Computed values

rock-salt indium antimonide [#225] / DFT (r2SCAN) / cell volume V: 226.0 Å³ / number of atoms in the cell: 8
AuGaSiO5 [Cm] / DFT (r2SCAN) / cell volume V (32 atoms): 484.8 Å³ / volume per atom: 15.15 Å³
Al₂FeMn [#123] / DFT (r2SCAN) / cell volume V: 53.44 Å³ / number of atoms in the cell: 4
NaMg5 [P6/mmm] / BLYP / cell volume V: 164.8 Å³ / number of formula units Z: 1
AgY₄ [#87] / DFT (r2SCAN) / cell volume V (10 atoms): 297.3 Å³
TaAl₃O₇ [#20] / r²SCAN+rVV10 / cell volume V: 437.2 Å³ / number of atoms in the cell: 44
rock-salt manganese sulfide / DFT (r2SCAN) (remark: not the ground state) / cell volume V: 142.7 Å³ / number of formula units Z: 4
cubic pyrochlore cadmium pyroniobate / DFT (r2SCAN) / cell volume V: 1121 Å³ / number of formula units Z: 8
Pb₂SeTe [#123] / DFT (r2SCAN) / cell volume V: 129.4 Å³ / number of formula units Z: 1
Al₄HgAs₄Se [#160] / DFT (r2SCAN) / cell volume V (hexagonal axes): 717.9 Å³ / number of formula units Z: 3 / volume per atom: 23.93 Å³
Y2Rh6P [Fm-3m] / DFT (r2SCAN) / cell volume V: 583.2 Å³ / number of atoms in the cell: 36
Ni₈Pt₂FeMn [#12] / r²SCAN+rVV10 / cell volume V: 280.1 Å³ / number of atoms in the cell: 24
LiCuGa2S4 [Aem2] / DFT-PBEsol / cell volume V (32 atoms): 607.0 Å³
MgSiCl [#164] / r²SCAN+rVV10 / cell volume V (6 atoms): 143.4 Å³ / volume per atom: 23.90 Å³
VNbSi₃C₅ [#156] / DFT (r2SCAN) / cell volume V (10 atoms): 112.9 Å³
Fe₃Mn [#65] / PET-OMat-S (machine-learned potential) / cell volume V: 90.11 Å³ / number of formula units Z: 2
N₈H₃₂TcO₃₂I₇ [#81] / HSE06+D3 / cell volume V: 886.4 Å³ / number of atoms in the cell: 80 / volume per atom: 11.08 Å³
Fe₂Cs₄S₅ [#8] / PET-OMat-S (machine-learned potential) (remark: not the ground state) / cell volume V: 891.4 Å³ / number of formula units Z: 2
Ga₄Rb₃CsS₈ [#5] / PBE+D3 / cell volume V: 964.2 Å³ / number of formula units Z: 2 / volume per atom: 30.13 Å³
AuSc₂Ga [#225] / r²SCAN-L / cell volume V: 308.7 Å³ / number of atoms in the cell: 16
MoTiCAs [#187] / hybrid DFT (HSE06) / cell volume V (8 atoms): 103.1 Å³
CrS [C2/c] / r²SCAN+rVV10 / cell volume V: 130.6 Å³ / number of atoms in the cell: 8
HgSc₃C [#221] / DFT (r2SCAN) / cell volume V (5 atoms): 92.25 Å³
ThCdF₆ [#51] / DFT (r2SCAN) / cell volume V: 198.7 Å³ / number of atoms in the cell: 16
ZrHfS₃O [#6] / DFT-PBE / cell volume V: 118.6 Å³ / number of formula units Z: 1
ordered GaSe₀.₅S₀.₅ [#62] / HSE06+D3 / cell volume V (16 atoms): 357.6 Å³
Zn₂SrBaSi₂ [#164] / DFT (r2SCAN) / cell volume V: 151.9 Å³ / number of atoms in the cell: 6 / volume per atom: 25.32 Å³
Hg2Zn2S3Se [P3m1] / DFT-PBEsol / cell volume V: 184.2 Å³ / number of atoms in the cell: 8
ThCr2Si2-type Co₂RbSe₂ / DFT (r2SCAN) / cell volume V (Z = 2): 219.6 Å³ / volume per atom: 21.96 Å³
GaInAsSb [#160] / DFT (r2SCAN) / cell volume V (hexagonal axes): 344.1 Å³ / number of formula units Z: 3 / volume per atom: 28.68 Å³
W₁₃Ta₃ [#221] / DFT (r2SCAN) / cell volume V (Z = 1): 259.2 Å³
Ag₄ScZr₃ [#107] / OFR2 / cell volume V (Z = 2): 312.1 Å³